1. LaBa5Te6 (C2/m): r²SCAN+rVV10 volume 41 Å³ per atom